At the GGA-PBEsol level, K₂NiPbO₄ (#10) shows a volume of the unit cell (Z = 1) of 110.4 Å³ and a volume per atom of 13.80 Å³.
According to r²SCAN, Mo₂Ni (#140) has a unit cell volume of 167.4 Å³ and a number of formula units Z of 4.
According to r²SCAN, KBaVO₄ (#62) has a volume of the unit cell of 475.4 Å³ and a number of atoms in the cell of 28.
According to rVV10, B2 TlBr has a unit cell volume of 64.08 Å³, a number of formula units Z of 1 and a volume per atom of 32.04 Å³.
At the r²SCAN level, LaRhPdGe₂ (#129) shows a unit cell volume of 189.9 Å³ and a number of atoms in the cell of 10.
At the CHGNet 0.3.0 (machine-learned potential) level, SmPtSi3 (Fmm2) shows a volume of the conventional unit cell (20 atoms) of 355.2 Å³ and a volume per atom of 17.76 Å³.
At the SevenNet-0 (machine-learned potential) level, TaMoN (#129) shows a volume of the unit cell (6 atoms) of 75.38 Å³.
At the PET-OMAD-S+D3(BJ) (machine-learned potential) level, alpha-quartz SiO₂ shows a unit-cell volume (Z = 3) of 111.1 Å³.
According to r²SCAN+D4, LaBiTe (P4/nmm) has a unit cell volume (6 atoms) of 196.3 Å³.
According to GGA-PBEsol, Ba4Hf3SnO12 (P4/mmm) has a volume of the unit cell of 285.6 Å³ and a number of formula units Z of 1.
At the GGA-PBEsol level, Y₄AgZn (#123) shows a unit cell volume of 153.0 Å³ and a number of atoms in the cell of 6.
According to GGA-PBEsol, Ta2NbW3C3 (P3m1) has a unit cell volume of 116.5 Å³ and a number of formula units Z of 1.